First-principles data

r2SCAN run on U2O4BrCl, freestanding sheet finished: CBM depth below vacuum = 5.87 eV